hexagonal Pd2As
functional: r²SCAN
total magnetic moment: 0.00 μB per formula unit

K2YNpSe4 in #10
functional: r2SCAN+rVV10
total magnetic moment: 4.0 μB per formula unit

LaOs2Al2 in #139
functional: r²SCAN
total magnetic moment: 0.00 μB per formula unit

Ti6Ni7Al8Si8 in #225
functional: r²SCAN
remark: the magnetic order is undecided
total magnetic moment: 0.92 μB per formula unit